Simulation summary

We ran LAK on Sr2PbO4-type Cd2O4Sn and found that its unit-cell volume is 184.4 Å³, its number of atoms in the cell is 14 and its volume per atom is 13.17 Å³. We ran r²SCAN+rVV10 on B3Ca5FO9 (space group Cm, #8) and found that its cell volume is 447.5 Å³ and its number of formula units Z is 2. When HfMoSi (space group Pnma, #62) is calculated with r²SCAN, the cell volume V is 197.4 Å³ and the number of atoms in the cell is 12. When In5Pd7 (space group C2/m, #12) is calculated with r²SCAN, the unit cell volume is 409.7 Å³ and the number of formula units Z is 2. We ran HSE06 on Ca4Fe9O17 (space group C2, #5) and found that its conventional cell volume (Z = 2) is 702.0 Å³. We ran PET-OMat-S (machine-learned potential) on CoFe4Pd3 (space group P4/mmm, #123) and found that its cell volume (Z = 1) is 105.9 Å³. When O8RbRhS2 (space group C2/m, #12) is calculated with r²SCAN, the cell volume is 339.4 Å³, the number of formula units Z is 2 and the volume per atom is 14.14 Å³. We ran r²SCAN on Fr3Hg2F7 (space group I4/mmm) and found that its volume of the unit cell is 520.3 Å³ and its number of formula units Z is 2. When Mn3Na2O8W (space group C2/c, #15) is calculated with PBE+U, the cell volume V is 733.6 Å³, the number of atoms in the cell is 56 and the volume per atom is 13.10 Å³. When alpha-F4PbSn (space group P4/nmm, #129) is calculated with LDA, the volume of the unit cell (12 atoms) is 180.9 Å³ and the volume per atom is 15.08 Å³. When Ti3W (space group Cmmm, #65) is calculated with HSE06, the cell volume V (8 atoms) is 133.0 Å³. We ran optB88-vdW on ClFLi2 (space group P3m1, #156) and found that its unit cell volume (4 atoms) is 61.44 Å³. We ran r²SCAN on B4BeN2O4 (space group C222, #21) and found that its conventional cell volume (22 atoms) is 142.8 Å³. When Hf2O6PbSr (space group I-42m, #121) is calculated with MACE-MPA-0 (machine-learned potential), the cell volume V is 281.9 Å³ and the number of formula units Z is 2. When Te6TiVZr (space group Cm, #8) is calculated with r²SCAN+D3(BJ) (remark: not the ground state), the cell volume V is 516.6 Å³ and the number of formula units Z is 2. We ran r²SCAN+rVV10 on SbSc5Te5 (space group C2/m, #12) and found that its unit cell volume is 594.4 Å³ and its number of formula units Z is 2.